Simulation summary

LuInC₃N₆ (space group R3, rhombohedral)
functional: r²SCAN
conventional cell volume (hexagonal axes, Z = 3): 482.6 Å³

Na6CuAgO4 (space group R-3)
functional: PBE
unit cell volume (hexagonal axes, Z = 3): 573.0 Å³
volume per atom: 15.92 Å³

K<sub>2</sub>AuBiI<sub>6</sub> (space group Fm-3m)
functional: PET-OMAD-S (machine-learned potential)
cell volume: 1653 Å³
number of atoms in the cell: 40

In<sub>4</sub>SnSiO<sub>10</sub> (space group Amm2)
functional: PBEsol
volume of the unit cell: 422.6 Å³
number of formula units Z: 2

Ca<sub>4</sub>Cu<sub>4</sub>SbAs<sub>3</sub> (space group I4mm)
functional: r²SCAN+SOC
unit cell volume: 487.4 Å³
number of formula units Z: 2

TlBiF<sub>4</sub> (space group P2<sub>1</sub>/m)
functional: r²SCAN
volume of the conventional unit cell: 192.1 Å³
number of formula units Z: 2

CsAu<sub>3</sub>Se<sub>2</sub> (space group P-3m1)
functional: WC
unit-cell volume: 177.6 Å³
number of atoms in the cell: 6
volume per atom: 29.60 Å³

Nb (space group Fd-3m)
functional: HSE06
conventional cell volume (24 atoms): 444.4 Å³
volume per atom: 18.52 Å³

Fe2BiSbO8 (space group Immm)
functional: PBEsol
remark: not the ground state; doubtful
conventional cell volume (24 atoms): 268.4 Å³

NaB<sub>15</sub> (space group Imma)
functional: RPBE
volume of the conventional unit cell: 516.5 Å³
number of atoms in the cell: 64
volume per atom: 8.070 Å³

CdRh2Se4 (space group Fd-3m)
functional: r²SCAN
unit cell volume (Z = 8): 1225 Å³

KBa3Ga5Se10Cl2 (space group P1)
functional: r²SCAN+rVV10
conventional cell volume: 580.2 Å³
number of formula units Z: 1